r2SCAN+rVV10 run on TiTe4 [P4/mcc] finished: energy above hull = 24 meV/atom, cohesive energy = 3.46 eV/atom, states at Fermi level = 0.29 per eV per atom, unenhanced Sommerfeld coefficient = 3.35 mJ/(mol K²), density = 6.34 g/cm³, formation energy with spin-orbit coupling = -0.471 eV/atom
DFT (r2SCAN) run on CePdAsO [No. 129] finished: energy above hull = 0.0 meV/atom, cohesive energy = 5.48 eV/atom, states at Fermi level = 0.78 per eV per atom, unenhanced Sommerfeld coefficient = 7.36 mJ/(mol K²), density = 7.90 g/cm³